Calculated properties

Formula & Symmetry & Method & Remark & Result \\
\hline
rhombohedral silver gallium selenide & R-3m & DFT-LDA & - & conventional cell volume (hexagonal axes, 12 atoms) 275.6 Å³ \\
Sm6ZnCu2Al3 & Cmmm & PET-OMat-S (machine-learned potential) & - & conventional cell volume 573.0 Å³; number of atoms in the cell 24; volume per atom 23.88 Å³ \\
Cu2ZnSiS4 & Pc & SevenNet-l3i5 (machine-learned potential) & - & conventional cell volume 293.9 Å³; number of atoms in the cell 16; volume per atom 18.37 Å³ \\
In & I4/mmm & CHGNet 0.3.0 (machine-learned potential) & - & conventional cell volume 55.50 Å³; number of atoms in the cell 2 \\
rhombohedral Fe2CoMn3Ni2 & R3m & r2SCAN meta-GGA & doubtful & conventional cell volume (hexagonal axes) 300.1 Å³; number of atoms in the cell 24; volume per atom 12.50 Å³ \\
orthorhombic potassium perchlorate & Pnma & r2SCAN0 & - & conventional cell volume (24 atoms) 355.7 Å³; volume per atom 14.82 Å³ \\
chalcopyrite LiInTe2 & I-42d & r2SCAN meta-GGA & - & conventional cell volume 533.2 Å³; number of formula units Z 4 \\
Ti2Cu2In & I4/mmm & r2SCAN meta-GGA & - & conventional cell volume 156.8 Å³; number of atoms in the cell 10; volume per atom 15.68 Å³ \\
trigonal In3Al5Sb8 & P3m1 & GGA-PBEsol & - & conventional cell volume 499.5 Å³; number of formula units Z 1 \\
tetragonal Ge2Si & I41/amd & r2SCAN meta-GGA & - & conventional cell volume (Z = 4) 261.3 Å³ \\
rhombohedral Ge4Si3C & R3m & r2SCAN meta-GGA & - & conventional cell volume (hexagonal axes, 24 atoms) 455.5 Å³; volume per atom 18.98 Å³ \\
rhombohedral Pb6SnSe7 & R-3 & GGA-PBEsol & - & conventional cell volume (hexagonal axes) 1180 Å³; number of atoms in the cell 42 \\